Computed values

InSbS4 [C2/m]
functional: DFT-PBEsol
volumetric mass density: 4.439 g/cm3
average nearest-neighbour interatomic distance: 2.533 Å
lattice parameter along the a axis: 13.20 Å
lattice parameter b: 3.664 Å
lattice constant c: 6.361 Å
angle between the a and c axes of the conventional cell: 117.4 °

fluorite-type LaH2 [Fm-3m], no spin
functional: DFT-r2SCAN
volumetric mass density: 5.15 g/cm3
cohesive energy: 3.60 eV/atom
DOS at the Fermi level: 0.304 per eV per atom
measured: LaH2 (fcc, Fm-3m): density = 5.14 g/cm³